Simulation summary

| Crystal | Space group | Method | Result |
|---|---|---|---|
| monoclinic ZrScLa2P4 | P2/m | r2SCAN | energy above hull 42 meV/atom; cohesive energy 5.58 eV/atom; states at Fermi level 0.23 per eV per atom; unenhanced Sommerfeld coefficient 4.40 mJ/(mol K²); density 4.91 g/cm³ |
| tetragonal Al4InPt3La2 | P-4m2 | r2SCAN | energy above hull 49 meV/atom; cohesive energy 5.20 eV/atom; states at Fermi level 0.57 per eV per atom; unenhanced Sommerfeld coefficient 13.4 mJ/(mol K²); density 8.85 g/cm³; formation energy with spin-orbit coupling -1.025 eV/atom |
| orthorhombic Pd3Y2Ge5 | Ibam | r2SCAN | energy above hull 33 meV/atom; cohesive energy 4.70 eV/atom; states at Fermi level 0.31 per eV per atom; unenhanced Sommerfeld coefficient 7.3 mJ/(mol K²); density 7.72 g/cm³ |
| tetragonal Rh5Cr2V | I4/mmm | r2SCAN | energy above hull 86 meV/atom; cohesive energy 5.06 eV/atom; states at Fermi level 1.05 per eV per atom; unenhanced Sommerfeld coefficient 19.84 mJ/(mol K²); density 10.25 g/cm³ |
| orthorhombic Sn2IrLa3 | Pnma | r2SCAN | energy above hull 0.0 meV/atom; cohesive energy 5.15 eV/atom; states at Fermi level 0.20 per eV per atom; unenhanced Sommerfeld coefficient 2.82 mJ/(mol K²); density 7.78 g/cm³; formation energy with spin-orbit coupling -0.906 eV/atom |
| monoclinic AgNiSb6 | C2/m | r²SCAN+rVV10 | energy above hull 89 meV/atom; cohesive energy 3.10 eV/atom; states at Fermi level 0.48 per eV per atom; unenhanced Sommerfeld coefficient 9.12 mJ/(mol K²); density 7.06 g/cm³; formation energy with spin-orbit coupling 0.013 eV/atom |
| tetragonal Zn3Pt2Ni | P4/mmm | r2SCAN | energy above hull 22 meV/atom; cohesive energy 3.90 eV/atom; states at Fermi level 0.24 per eV per atom; unenhanced Sommerfeld coefficient 3.36 mJ/(mol K²); density 13.42 g/cm³; formation energy with spin-orbit coupling -0.470 eV/atom |
| orthorhombic PtRh4Fe3 | Pmma | r2SCAN | energy above hull 88 meV/atom; cohesive energy 5.31 eV/atom; states at Fermi level 0.76 per eV per atom; unenhanced Sommerfeld coefficient 14.24 mJ/(mol K²); density 11.86 g/cm³; formation energy with spin-orbit coupling -0.135 eV/atom |
| trigonal CsHgS2O8 | P-3 | r2SCAN | energy above hull 77 meV/atom; cohesive energy 3.80 eV/atom; states at Fermi level 0.41 per eV per atom; unenhanced Sommerfeld coefficient 11.6 mJ/(mol K²); density 4.39 g/cm³; formation energy with spin-orbit coupling -1.318 eV/atom |
| tetragonal Pt14VTa | P4/mmm | r2SCAN | energy above hull 35 meV/atom; cohesive energy 6.13 eV/atom; states at Fermi level 0.94 per eV per atom; unenhanced Sommerfeld coefficient 35.2 mJ/(mol K²); density 20.18 g/cm³; formation energy with spin-orbit coupling -0.350 eV/atom |
| tetragonal Zn3Pd4Sr2Ge | P-4m2 | r2SCAN | energy above hull 72 meV/atom; cohesive energy 3.44 eV/atom; states at Fermi level 0.50 per eV per atom; unenhanced Sommerfeld coefficient 11.7 mJ/(mol K²); density 7.33 g/cm³ |
| tetragonal NiCoTi4 | P4/mmm | r2SCAN | energy above hull 9 meV/atom; cohesive energy 4.95 eV/atom; states at Fermi level 0.73 per eV per atom; unenhanced Sommerfeld coefficient 10.26 mJ/(mol K²); density 5.93 g/cm³ |
| orthorhombic ZnCu14Ge | Amm2 | r2SCAN | energy above hull 25 meV/atom; cohesive energy 3.74 eV/atom; states at Fermi level 0.32 per eV per atom; unenhanced Sommerfeld coefficient 12.0 mJ/(mol K²); density 9.04 g/cm³ |
| NiCoPd2Te6 | R3 | r2SCAN | energy above hull 82 meV/atom; cohesive energy 3.31 eV/atom; states at Fermi level 0.55 per eV per atom; unenhanced Sommerfeld coefficient 13.0 mJ/(mol K²); density 7.81 g/cm³; formation energy with spin-orbit coupling -0.191 eV/atom |
| Zr2NbPd9 | P4/mmm | r2SCAN | energy above hull 74 meV/atom; cohesive energy 5.20 eV/atom; states at Fermi level 0.49 per eV per atom; unenhanced Sommerfeld coefficient 13.8 mJ/(mol K²); density 10.8 g/cm³ |
| hexagonal Sn3Zr10Sb3 | P-62m | r2SCAN | energy above hull 10 meV/atom; cohesive energy 5.36 eV/atom; states at Fermi level 0.61 per eV per atom; unenhanced Sommerfeld coefficient 23.0 mJ/(mol K²); density 7.49 g/cm³; formation energy with spin-orbit coupling -0.713 eV/atom |
| YbWF6 | P-1 | r²SCAN+U | energy above hull 14 meV/atom; states at Fermi level 0.59 per eV per atom; unenhanced Sommerfeld coefficient 11.20 mJ/(mol K²); density 5.83 g/cm³ |
| tetragonal Sn2CuPdLa | P4/nmm | r2SCAN | energy above hull 0.0 meV/atom; cohesive energy 4.38 eV/atom; states at Fermi level 0.41 per eV per atom; unenhanced Sommerfeld coefficient 4.80 mJ/(mol K²); density 8.19 g/cm³; formation energy with spin-orbit coupling -0.688 eV/atom |
| tetragonal Cu4MnSc5 | P4/mmm | r2SCAN | energy above hull 24 meV/atom; cohesive energy 4.11 eV/atom; states at Fermi level 0.62 per eV per atom; unenhanced Sommerfeld coefficient 14.6 mJ/(mol K²); density 5.08 g/cm³ |
| tetragonal SnMg7 | I4/mmm | r2SCAN | energy above hull 42 meV/atom; cohesive energy 1.96 eV/atom; states at Fermi level 0.37 per eV per atom; unenhanced Sommerfeld coefficient 6.96 mJ/(mol K²); density 2.66 g/cm³; formation energy with spin-orbit coupling -0.056 eV/atom |
| monoclinic SrSbAs | Pm | r²SCAN+rVV10 | energy above hull 37 meV/atom; cohesive energy 3.45 eV/atom; states at Fermi level 0.014 per eV per atom; unenhanced Sommerfeld coefficient 0.09 mJ/(mol K²); density 5.47 g/cm³; formation energy with spin-orbit coupling -0.849 eV/atom |
| tetragonal CuPdSrSb2 | P4/nmm | r2SCAN | energy above hull 31 meV/atom; cohesive energy 3.62 eV/atom; states at Fermi level 0.38 per eV per atom; unenhanced Sommerfeld coefficient 4.50 mJ/(mol K²); density 7.26 g/cm³; formation energy with spin-orbit coupling -0.645 eV/atom |
| HfPt6Sn | P4/mmm | r2SCAN | energy above hull 0.0 meV/atom; cohesive energy 6.25 eV/atom; states at Fermi level 0.23 per eV per atom; unenhanced Sommerfeld coefficient 4.24 mJ/(mol K²); density 18.79 g/cm³; formation energy with spin-orbit coupling -0.748 eV/atom |
| hexagonal Al3PtIrNiZr3 | P-6 | r2SCAN | energy above hull 1 meV/atom; cohesive energy 5.99 eV/atom; states at Fermi level 0.38 per eV per atom; unenhanced Sommerfeld coefficient 8.01 mJ/(mol K²); density 8.70 g/cm³; formation energy with spin-orbit coupling -0.952 eV/atom |
| orthorhombic WNbB2 | Pmc2_1 | r2SCAN | energy above hull 10 meV/atom; cohesive energy 7.32 eV/atom; states at Fermi level 0.38 per eV per atom; unenhanced Sommerfeld coefficient 3.56 mJ/(mol K²); density 11.42 g/cm³; formation energy with spin-orbit coupling -0.614 eV/atom |
| tetragonal PtIr4 | I4/m | r2SCAN | energy above hull 51 meV/atom; cohesive energy 6.78 eV/atom; states at Fermi level 0.99 per eV per atom; unenhanced Sommerfeld coefficient 11.70 mJ/(mol K²); density 22.22 g/cm³; formation energy with spin-orbit coupling 0.048 eV/atom |
| monoclinic NbZr3Sb | C2/m | r2SCAN | energy above hull 111 meV/atom; cohesive energy 5.56 eV/atom; states at Fermi level 0.97 per eV per atom; unenhanced Sommerfeld coefficient 11.45 mJ/(mol K²); density 7.49 g/cm³; formation energy with spin-orbit coupling -0.350 eV/atom |
| tetragonal AuMn | P4/mmm | r2SCAN | energy above hull 0.0 meV/atom; cohesive energy 3.67 eV/atom; states at Fermi level 0.34 per eV per atom; unenhanced Sommerfeld coefficient 1.62 mJ/(mol K²); density 12.72 g/cm³; formation energy with spin-orbit coupling -0.362 eV/atom |
| rhombohedral ZrSc2YN4 | R3m | r2SCAN | energy above hull 38 meV/atom; cohesive energy 6.69 eV/atom; states at Fermi level 0.15 per eV per atom; unenhanced Sommerfeld coefficient 2.80 mJ/(mol K²); density 5.50 g/cm³ |
| Sr3Al2Sb4 | C2/m | r²SCAN+rVV10 | energy above hull 51 meV/atom; cohesive energy 3.57 eV/atom; states at Fermi level 0.03 per eV per atom; unenhanced Sommerfeld coefficient 0.72 mJ/(mol K²); density 4.73 g/cm³; formation energy with spin-orbit coupling -0.842 eV/atom |
| monoclinic AcNa4O4 | C2/m | r2SCAN | energy above hull 94 meV/atom; cohesive energy 4.00 eV/atom; states at Fermi level 0.41 per eV per atom; unenhanced Sommerfeld coefficient 8.64 mJ/(mol K²); density 4.18 g/cm³; formation energy with spin-orbit coupling -1.882 eV/atom |
| triclinic InZnAg3 | P-1 | r2SCAN | energy above hull 40 meV/atom; cohesive energy 2.51 eV/atom; states at Fermi level 0.22 per eV per atom; unenhanced Sommerfeld coefficient 2.55 mJ/(mol K²); density 9.49 g/cm³ |